According to r2SCAN, EuGa2Se4 (space group #70) has a formation energy from the elements of -1.20 eV atom⁻¹. According to LDA, NaCaP (space group #129) (remark: doubtful: it includes the strain energy of another functional's geometry) has a formation energy from the elements of -0.84 eV atom⁻¹. According to r2SCAN, Ti2Ni2Pt (space group #139) has a formation energy from the elements of -0.65 eV atom⁻¹. According to r2SCAN+rVV10, CsMgAt3 (space group #194) has a formation energy from the elements of -1.23 eV atom⁻¹. At the r2SCAN+rVV10 level, RbIn2TaBr8 (space group #10) shows a formation energy from the elements of -1.08 eV atom⁻¹. At the r2SCAN level, LaFeCoB2 (space group #119) shows a formation energy from the elements of -0.33 eV atom⁻¹. At the r2SCAN level, Ca2Ir2GaSi (space group #99) shows a formation energy from the elements of -0.80 eV atom⁻¹. According to r2SCAN, Ag3TeSe (space group #155) has a formation energy from the elements of -0.07 eV atom⁻¹.